With r2SCAN with HSE06 band edges, we obtain for an O monovacancy (V_O) in trigonal ordered Mg0.5Zn0.5O (space group P3m1) (1a site at (0, 0, 0.61)) (remark: further charges may be stable) a ZPL position for hole capture by a center of charge 0 of 1.87 eV, a Franck-Condon shift d_FC for capture of a hole by a center of charge 0 of 1.08 eV, an average phonon energy for hole capture in charge state 0 of 33 meV, a Huang–Rhys factor (lower bound) for hole capture in the 0 charge state of 32.9, a classical barrier ΔE_b for non-radiative hole capture in the 0 charge state of 0.15 eV and a PL band maximum ħω_max for radiative capture of a VBM hole in charge state 0 of 0.80 eV. With r2SCAN+rVV10 with HSE06 band edges, we obtain for an O dopant on a Bi site (O_Bi) in orthorhombic Ba2CaBi2 (space group Cmc21) (4a site at (0, 0.18, 0.74)) a ZPL position for hole capture by a center of charge 0 of 0.98 eV, a Franck-Condon shift d_FC for capture of a hole by a center of charge 0 of 0.39 eV, an average phonon energy for hole capture in charge state 0 of 22 meV, a Huang–Rhys factor (lower bound) for hole capture in the 0 charge state of 17.3, a classical barrier ΔE_b for non-radiative hole capture in the 0 charge state of 0.22 eV and a PL band maximum ħω_max for radiative capture of a VBM hole in charge state 0 of 0.59 eV. With r2SCAN with HSE06 band edges, we obtain for Se vacancy in CdBeSe2 (space group Pna21) (site 4a at 0.11 0.15 0.6) a ZPL position for hole capture by a center of charge +1 of 1.46 eV, a Franck-Condon shift d_FC for capture of a hole by a center of charge +1 of 1.24 eV, an average phonon energy for hole capture in charge state +1 of 12 meV, a Huang–Rhys factor (lower bound) for hole capture in the +1 charge state of 100.5 and a classical barrier ΔE_b for non-radiative hole capture in the +1 charge state of 0.01 eV. With r2SCAN+rVV10 with HSE06 band edges, we obtain for interstitial Ti in h-BN (space group P63/mmc) a ZPL position for hole capture by a center of charge 0 of 3.86 eV, a Franck-Condon shift d_FC for capture of a hole by a center of charge 0 of 0.49 eV, an average phonon energy for hole capture in charge state 0 of 106 meV, a Huang–Rhys factor (lower bound) for hole capture in the 0 charge state of 4.6, a classical barrier ΔE_b for non-radiative hole capture in the 0 charge state of 5.88 eV and a PL band maximum ħω_max for radiative capture of a VBM hole in charge state 0 of 3.38 eV.